With r²SCAN+rVV10, we obtain for FeScGeSe5 (space group P21/m) a volume of the unit cell (16 atoms) of 390.6 Å³. Calculations on manganese ditelluride (space group P6_3mc, no. 186) with r²SCAN+rVV10 yield a volume of the unit cell of 160.5 Å³, a number of formula units Z of 2 and a volume per atom of 26.75 Å³. With r²SCAN+rVV10, we obtain for NdTe2Se (space group Cmcm) a volume of the unit cell (Z = 4) of 464.6 Å³. With DFT (PBEsol), we obtain for Y2PtO5 (space group C2/m) a volume of the unit cell (Z = 4) of 429.4 Å³. With DFT (LDA), we obtain for GeCSi6 (space group Cm, no. 8) a volume of the unit cell (16 atoms) of 279.3 Å³. Calculations on Li3GaAs2 (lithium gallium arsenide) (space group I-42d, no. 122) with DFT (r2SCAN) yield a volume of the unit cell of 428.6 Å³ and a number of formula units Z of 4. Calculations on ordered Mo0.5W2.5Si (space group P-4m2, no. 115) with DFT (PBEsol) yield a volume of the unit cell of 117.2 Å³ and a number of atoms in the cell of 8. Calculations on CaZrSiGeO7 (space group P1) with rigid-ion Morse (force field) yield a volume of the unit cell of 144.4 Å³ and a number of formula units Z of 1. With DFT (LDA), we obtain for HgZnBiBr (mercury zinc bismuth bromide) (space group P3m1, no. 156) a volume of the unit cell of 124.3 Å³ and a number of formula units Z of 1. Calculations on KInSe2 (potassium indium selenide) (space group P-4m2, no. 115) with optB88-vdW yield a volume of the unit cell of 142.4 Å³, a number of formula units Z of 1 and a volume per atom of 35.59 Å³. Calculations on CdLi2SiO4 (space group Pmn2_1, no. 31) with DFT (PBE) yield a volume of the unit cell of 181.9 Å³ and a number of atoms in the cell of 16. With DFT (PBE), we obtain for AlHfCSi (space group R3m, no. 160) a volume of the unit cell (hexagonal axes, Z = 3) of 172.8 Å³.